DFT results

Formula & Space group & Theory & Result \\
\hline
fcc Co & - & EAM (force field) & cell volume 45.27 Å³; number of atoms in the cell 4 \\
rhombohedral Be3PN & R3c, No. 161 & r²SCAN & cell volume (hexagonal axes, 30 atoms) 270.6 Å³ \\
cubic Au3Sn & Fm-3m, No. 225 & r²SCAN & cell volume (16 atoms) 309.2 Å³; volume per atom 19.33 Å³ \\
SnSb & F-43m & SevenNet-0 (machine-learned potential) & cell volume 312.5 Å³; number of formula units Z 4 \\
orthorhombic Ce2US6 & Immm, No. 71 & r²SCAN & cell volume (18 atoms) 420.1 Å³; volume per atom 23.34 Å³ \\
CaAl2 & Imma & r²SCAN & cell volume (12 atoms) 271.3 Å³; volume per atom 22.61 Å³ \\
monoclinic MgAu2HfS4 & P2/m, No. 10 & HSE & cell volume 181.0 Å³; number of formula units Z 1; volume per atom 22.63 Å³ \\
rock-salt AgF & - & GGA-PBEsol & cell volume (Z = 4) 116.8 Å³ \\